We ran PET-OMat-S (machine-learned potential) on GeSb2SeTe3 in Imm2 and found that its unit cell volume is 455.3 Å³ and its number of formula units Z is 2. We ran r2SCAN+rVV10 on Zn2GeSe4 in I-4 and found that its unit cell volume (Z = 2) is 327.6 Å³. When GaAlB2N4 in Pm is calculated with DFT (LDA), the unit cell volume is 64.32 Å³, the number of formula units Z is 1 and the volume per atom is 8.040 Å³. When RbKNaBi in P63mc is calculated with DFT-PBEsol, the unit cell volume (8 atoms) is 325.2 Å³. When GaAlBSb3 in Imm2 is calculated with DFT (LDA), the unit cell volume (12 atoms) is 291.5 Å³ and the volume per atom is 24.29 Å³. When NbCo2Cu in Fm-3m is calculated with DFT-HSE06 (remark: doubtful: a missing or small moment may come from starting with too little spin, or none), the unit cell volume is 193.7 Å³ and the number of atoms in the cell is 16. When Yb4Rh7Sb6 in Im-3m is calculated with DFT-r2SCAN, the unit cell volume (34 atoms) is 662.7 Å³ and the volume per atom is 19.49 Å³. We ran DFT-r2SCAN on Ni17Ag6Ge3 in P-1 and found that its unit cell volume is 324.5 Å³ and its number of formula units Z is 1. We ran DFT-PBEsol on Ba5Zn3Cd3 in P-6m2 and found that its unit cell volume is 349.9 Å³ and its number of atoms in the cell is 11. When Hg4Se3S in P-43m is calculated with Stillinger-Weber (force field), the unit cell volume is 218.8 Å³, the number of formula units Z is 1 and the volume per atom is 27.35 Å³. When Tm3PtAg2 in P-3m1 is calculated with r2SCAN+rVV10, the unit cell volume (6 atoms) is 126.8 Å³. When Mg4ZrZn5 in P4/mmm is calculated with DFT-r2SCAN, the unit cell volume is 174.5 Å³ and the number of formula units Z is 1. We ran rev-vdW-DF2 on Na2In2GeSe6 in Cc and found that its unit cell volume (Z = 4) is 1272 Å³. When PbZn3S2Te2 in R3m is calculated with DFT-PBEsol, the unit cell volume (hexagonal axes) is 624.7 Å³ and the number of formula units Z is 3. When La16FeO16Se3S8 in Cm is calculated with r2SCANh, the unit cell volume is 1817 Å³ and the number of atoms in the cell is 88. We ran HISS on ordered TiIn0.5Al0.5 in P4/mmm and found that its unit cell volume is 69.16 Å³ and its number of atoms in the cell is 4.